Computed values

Within PET-MAD-S 1.6 (machine-learned potential), strontium indium iodide (SrIn₂I₄) (C2/m, No. 12) is found to have a unit cell volume of 614.7 Å³ and a number of formula units Z of 2.